Calculated properties

compound	symmetry	functional	result
Na2Ga2GeS6	Fdd2	DFT-PBEsol	unit-cell volume 2057 Å³; number of formula units Z 8
Lu<sub>4</sub>SeS<sub>3</sub>	#221	DFT-PBE	unit-cell volume 162.0 Å³; number of formula units Z 1; volume per atom 20.25 Å³
Nb<sub>2</sub>SiS	#187	DFT-r2SCAN	unit-cell volume 64.76 Å³; number of atoms in the cell 4
C15 YIr<sub>2</sub>	-	DFT-r2SCAN	unit-cell volume 430.1 Å³; number of formula units Z 8
In<sub>2</sub>BAl<sub>5</sub>N<sub>8</sub>	#8	DFT-r2SCAN	unit-cell volume (32 atoms) 351.3 Å³
fluorite-type PtSn2	Fm-3m	MACE-MPA-0 (machine-learned potential)	unit-cell volume (Z = 4) 282.3 Å³
cubic SrTiO<sub>3</sub>	#221	DFT-PBE	unit-cell volume (5 atoms) 61.27 Å³
V<sub>3</sub>Co<sub>2</sub>P	#227	DFT-r2SCAN	unit-cell volume 1144 Å³; number of formula units Z 16
Ti6C	R-3	DFT-r2SCAN	unit-cell volume (hexagonal axes, Z = 3) 331.8 Å³
LiAg<sub>2</sub>VS<sub>3</sub>Se	#8	DFT-r2SCAN	unit-cell volume (Z = 2) 432.8 Å³; volume per atom 27.05 Å³
CsHgAs	P63/mmc	r2SCAN+rVV10	unit-cell volume (6 atoms) 205.4 Å³; volume per atom 34.24 Å³
TaV<sub>5</sub>Cr<sub>2</sub>	#139	DFT-HSE06	unit-cell volume (16 atoms) 212.0 Å³
CaNi2Ga	P63/mmc	DFT-r2SCAN	unit-cell volume 142.1 Å³; number of atoms in the cell 8; volume per atom 17.76 Å³
BaCdAu<sub>2</sub>Ag	#22	DFT-r2SCAN	unit-cell volume (Z = 4) 498.0 Å³
CsCuZn<sub>12</sub>Al<sub>2</sub>	#189	r2SCAN+rVV10	unit-cell volume (16 atoms) 282.4 Å³
CsVO3	Pbcm	BEEF-vdW	unit-cell volume 430.6 Å³; number of formula units Z 4